First-principles data

IrRh2RuLa6 in R3, #146 | DFT-r2SCAN | electronic density of states N(EF) with SO coupling: 0.49 per eV per atom | E_coh with spin-orbit coupling: 5.19 eV atom⁻¹
BiSnZr in P4/nmm, #129 | r2SCAN+rVV10 | electronic density of states N(EF) with SO coupling: 0.33 per eV per atom
GaIr3Hf3Ge2 in P-62m, #189 | DFT-r2SCAN | electronic density of states N(EF) with SO coupling: 0.33 per eV per atom
Ta12O29 in C2/m, #12 | DFT-r2SCAN | electronic density of states N(EF) with SO coupling: 0.21 per eV per atom | E_coh with spin-orbit coupling: 7.25 eV atom⁻¹
Sn2Ba5Sb6 in Pbam, #55 | r2SCAN+rVV10 | electronic density of states N(EF) with SO coupling: 0.013 per eV per atom
Ti3Ni2Pt2As4 in Pm | DFT-r2SCAN | electronic density of states N(EF) with SO coupling: 0.26 per eV per atom
TaBaS3 in P63/mmc, #194 | DFT-r2SCAN | electronic density of states N(EF) with SO coupling: 0.23 per eV per atom
CaAu4Zn2Ga in R-3m | DFT-r2SCAN | electronic density of states N(EF) with SO coupling: 0.34 per eV per atom
CoK2I5 in I4mm, #107 | r2SCAN+U+rVV10 | electronic density of states N(EF) with SO coupling: 0.14 per eV per atom
AlZn3Hf4 in Pmm2, #25 | DFT-r2SCAN | electronic density of states N(EF) with SO coupling: 0.65 per eV per atom | E_coh with spin-orbit coupling: 4.29 eV atom⁻¹